C14H15N3O (P21) / r2SCAN+rVV10 / EFG V$_{zz}$ (O): -12.2 ×10²¹ V/m² / EFG asymmetry parameter η at the O site: 0.89 / O quadrupolar coupling magnitude: 7.54 MHz / O NQR frequency ν$_{NQR}$ (highest line): 2.03 MHz
Rh$_{4}$SiZn$_{2}$Zr (P4/mmm) / r²SCAN / EFG V$_{zz}$ (Si): -0.28 ×10²¹ V/m² / EFG asymmetry parameter η at the Si site: 0.00
Al$_{3}$GeTi$_{12}$ (Pmmm) / r²SCAN / EFG V$_{zz}$ (Ge): -1.21 ×10²¹ V/m² / EFG asymmetry parameter η at the Ge site: 0.18 / Ge quadrupolar coupling magnitude: 5.73 MHz / Ge NQR frequency ν$_{NQR}$ (highest line): 0.952 MHz
AlCuHf$_{2}$ (Amm2) / r²SCAN / EFG V$_{zz}$ (Cu): 5.55 ×10²¹ V/m² / EFG asymmetry parameter η at the Cu site: 0.09 / Cu quadrupolar coupling magnitude: 29.5 MHz / Cu NQR frequency ν$_{NQR}$ (highest line): 14.8 MHz / EFG V$_{zz}$ (Al): 2.86 ×10²¹ V/m² / EFG asymmetry parameter η at the Al site: 0.07
La$_{4}$Ru$_{2}$Sn (Cc) / r²SCAN / EFG V$_{zz}$ (Sn): -12.3 ×10²¹ V/m² / EFG asymmetry parameter η at the Sn site: 0.90
MnNbPd$_{2}$ (P4/mmm) / r²SCAN / EFG V$_{zz}$ (Nb): 1.09 ×10²¹ V/m² / EFG asymmetry parameter η at the Nb site: 0.00 / Nb quadrupolar coupling magnitude: 8.44 MHz / Nb NQR frequency ν$_{NQR}$ (highest line): 1.41 MHz / EFG V$_{zz}$ (Mn): 0.18 ×10²¹ V/m² / EFG asymmetry parameter η at the Mn site: 0.00
Y6SnAs2Te3 (C2/m) / r2SCAN+rVV10 / EFG V$_{zz}$ (Sn): 1.32 ×10²¹ V/m² / EFG asymmetry parameter η at the Sn site: 0.11 / EFG V$_{zz}$ (As): -1.15 ×10²¹ V/m² / EFG asymmetry parameter η at the As site: 0.65 / As quadrupolar coupling magnitude: 8.62 MHz / As NQR frequency ν$_{NQR}$ (highest line): 4.61 MHz
BiFeO$_{6}$Sb (P312) / r2SCAN+U / EFG V$_{zz}$ (Bi): -5.89 ×10²¹ V/m² / EFG asymmetry parameter η at the Bi site: 0.00 / Bi quadrupolar coupling magnitude: 60.1 MHz / Bi NQR frequency ν$_{NQR}$ (highest line): 10.0 MHz / EFG V$_{zz}$ (Fe): 2.37 ×10²¹ V/m² / EFG asymmetry parameter η at the Fe site: 0.00